DFT results

CaAl3 (P6_3/mmc, no. 194) | DFT-r2SCAN | unit cell volume: 487.7 Å³ | number of atoms in the cell: 24
Si3Ge5 (P-43m, no. 215) | DFT-PBEsol | volume of the unit cell: 174.4 Å³ | number of formula units Z: 1
NaNb2O4Br3 (Cmm2, no. 35) | DFT-r2SCAN | unit cell volume: 442.6 Å³ | number of atoms in the cell: 20
Cu8Se3O (F-43m, no. 216) | DFT-PBEsol | unit-cell volume (48 atoms): 961.5 Å³
Sr2LaRu3O9 (P-3m1, no. 164) | DFT-r2SCAN | unit cell volume: 184.6 Å³ | number of formula units Z: 1 | volume per atom: 12.31 Å³
MgHg4S5 (I-4m2, no. 119) | r2SCAN+rVV10 | cell volume: 498.6 Å³ | number of formula units Z: 2
YbGa4 (C2/m, no. 12) | DFT-r2SCAN | cell volume (10 atoms): 193.4 Å³ | volume per atom: 19.34 Å³
HfO2 (Pbcn, no. 60) | optB88-vdW | volume of the unit cell (Z = 4): 144.9 Å³
Sm2MgPtO6 (P21/c) | DFT-PBE | unit-cell volume (Z = 2): 244.8 Å³ | volume per atom: 12.24 Å³
V2CGe (R3m) | DFT-r2SCAN | unit-cell volume (hexagonal axes): 140.3 Å³ | number of atoms in the cell: 12
In3SbSe3 (Pnma, no. 62) | r2SCAN+rVV10 | unit cell volume (28 atoms): 777.8 Å³
Li2PbGeS4 (I-42m) | OFR2 | unit-cell volume (Z = 2): 325.0 Å³
VF4 (P2_1/c, no. 14) | r2SCAN+D3(BJ) | volume of the conventional unit cell: 120.9 Å³ | number of atoms in the cell: 10
TaP (P6_3mc, no. 186) | DFT-PBEsol | unit-cell volume: 74.43 Å³ | number of atoms in the cell: 4 | volume per atom: 18.61 Å³
Sn5Si3 (P-43m) | SOGGA | unit cell volume (8 atoms): 227.6 Å³
Ti2V4TaNbSi8 (Amm2, no. 38) | DFT-PBEsol | unit cell volume: 448.7 Å³ | number of formula units Z: 2
Ti2NbAl5 (Pmmm) | DFT-HSE06 | conventional cell volume (8 atoms): 127.3 Å³
In2SnTe5 (P1) | DFT-HSE06 | cell volume V (Z = 1): 328.1 Å³
AlSbO3 (R-3, no. 148) | r2SCAN+rVV10 | cell volume (hexagonal axes, Z = 6): 416.7 Å³
zinc-blende InAs (F-43m, no. 216) | vdW-DF3-opt2 | unit cell volume: 230.8 Å³ | number of atoms in the cell: 8
bixbyite In2O3 (Ia-3, no. 206) | DFT-r2SCAN | cell volume V (80 atoms): 1055 Å³
CsK3Te2 (P-4m2, no. 115) | DFT-PBEsol | cell volume V: 286.2 Å³ | number of formula units Z: 1
PbNbS2 (P6_3/mmc, no. 194) | DFT-r2SCAN | conventional cell volume (Z = 2): 177.2 Å³
ScIn2GaN4 (Cm) | DFT-PBE | volume of the unit cell: 232.8 Å³ | number of formula units Z: 2 | volume per atom: 14.55 Å³
Si3BP5 (Cm, no. 8) | r2SCAN+rVV10 | volume of the conventional unit cell (144 atoms): 2812 Å³
LaAlO3 (P3m1, no. 156) | DFT-PBEsol | unit cell volume (Z = 1): 64.77 Å³
HgAsSe2 (R-3m) | DFT-PBE | cell volume (hexagonal axes): 285.7 Å³ | number of atoms in the cell: 12
GdCo6Si6 (P6/mmm, no. 191) | PBE+U | unit cell volume (Z = 1): 162.4 Å³
Mg2ZrTiO6 (C2/m, no. 12) | rigid-ion Morse (force field) | unit cell volume: 222.4 Å³ | number of formula units Z: 2
Pb4(BO3)2(SO4) (P2_1/c, no. 14) | PBE0 | cell volume V (Z = 4): 1025 Å³ | volume per atom: 15.08 Å³
Y2Zr3Ge4 (P2_1/c, no. 14) | DFT-r2SCAN | conventional cell volume: 377.1 Å³ | number of formula units Z: 2
AlTa3 (R-3m, no. 166) | DFT-PBEsol | conventional cell volume (hexagonal axes): 206.0 Å³ | number of formula units Z: 3